First-principles data

crystal	space group	method	result	expt.
MgRu₂O₆	P-31m, No. 162	r2SCAN meta-GGA	maximum sphere-projected spin moment 1.46 μB	-
Tl₃Cu₂HgF₉	C2, No. 5	r2SCAN+U	maximum sphere-projected spin moment 0.79 μB; energy by which the best altermagnetic configuration is favored over the best non-altermagnetic one -5.6 meV per magnetic atom	-
MgTi2Ni3	P4/mmm	r2SCAN meta-GGA	maximum sphere-projected spin moment 0.52 μB	-
RbBa₂CrBr₈	P2/m, No. 10	r2SCAN+U+rVV10	maximum sphere-projected spin moment 2.91 μB	-
MnAuAl₂	P4/mmm, No. 123	r2SCAN meta-GGA	maximum sphere-projected spin moment 3.09 μB	-
BaFeRhAs₂	I-4m2, No. 119	r2SCAN meta-GGA	maximum sphere-projected spin moment 2.83 μB	-
YTi₂Si₂	I4/mmm, No. 139	r2SCAN meta-GGA	maximum sphere-projected spin moment 0.70 μB	-
ZnMnSiO₅	P-1, No. 2	r2SCAN+U	maximum sphere-projected spin moment 2.57 μB	-
CuMn(SeO4)2	C2/m	r2SCAN+U	maximum sphere-projected spin moment 4.23 μB	-
MnIn₂F₆	P-1, No. 2	r2SCAN+U	maximum sphere-projected spin moment 4.16 μB	-
V₃Mn	R-3m, No. 166	r2SCAN meta-GGA	maximum sphere-projected spin moment 2.24 μB	-
VFeB₄	P6/mmm, No. 191	r2SCAN meta-GGA	maximum sphere-projected spin moment 2.21 μB	-
Tl₂Ru₂O₇	Fd-3m, No. 227	r2SCAN meta-GGA	maximum sphere-projected spin moment 1.11 μB; mean spin-splitting energy over the uppermost 1 eV of the occupied bands 0.068 eV; average spin splitting in the lowest 1 eV of unoccupied states 0.082 eV	-
gamma-Na₂UF₆	-	r2SCAN+U	maximum sphere-projected spin moment 1.67 μB	-
NaCa₃RuO₆	R-3c, No. 167	r2SCAN meta-GGA	maximum sphere-projected spin moment 1.55 μB; mean spin-splitting energy over the uppermost 1 eV of the occupied bands 0.011 eV; average spin splitting in the lowest 1 eV of unoccupied states 0.007 eV; energy by which the best altermagnetic configuration is favored over the best non-altermagnetic one 13 meV per magnetic atom	-
defect chalcopyrite cobalt thiogallate	-	r2SCAN meta-GGA	maximum sphere-projected spin moment 2.34 μB	-
MnN	F-43m	r2SCAN meta-GGA	maximum sphere-projected spin moment 2.84 μB	MnN (θ, tetragonally distorted rocksalt, I4/mmm): ordered moment 3.3 μB (for Mn, 298 K, neutron powder diffraction)
NbV₂Ga	P4/mmm, No. 123	r2SCAN meta-GGA	maximum sphere-projected spin moment 1.82 μB	-
BaGdCuTeSe₂	Cmcm, No. 63	r2SCAN+rVV10	maximum sphere-projected spin moment 6.99 μB; energy by which the best altermagnetic configuration is favored over the best non-altermagnetic one -0.3 meV per magnetic atom	-
FeCo3Zn2	Cmmm	r2SCAN meta-GGA	maximum sphere-projected spin moment 2.98 μB	-
RaCe₂VO₅	Immm, No. 71	r2SCAN+U	maximum sphere-projected spin moment 1.95 μB	-
CuMg₂IrO₆	P2₁/c, No. 14	r2SCAN+U	maximum sphere-projected spin moment 1.03 μB; mean spin-splitting energy over the uppermost 1 eV of the occupied bands 0.074 eV; average spin splitting in the lowest 1 eV of unoccupied states 0.043 eV; energy by which the best altermagnetic configuration is favored over the best non-altermagnetic one 7.1 meV per magnetic atom	-
K₄RhO₄	C2/m, No. 12	r2SCAN meta-GGA	maximum sphere-projected spin moment 1.34 μB	-
alpha-nickel monosulfide	-	r2SCAN meta-GGA	maximum sphere-projected spin moment 1.21 μB; mean spin-splitting energy over the uppermost 1 eV of the occupied bands 0.176 eV; average spin splitting in the lowest 1 eV of unoccupied states 0.13 eV; energy by which the best altermagnetic configuration is favored over the best non-altermagnetic one 111 meV per magnetic atom	ordered moment 1.5 μB (for Ni, just below the first-order magnetic transition)